Simulation summary

When O10P2Sn5 in P-1, #2 is calculated with HSE (remark: or more), the HSE06 electron effective mass along the heaviest direction is 50 m₀.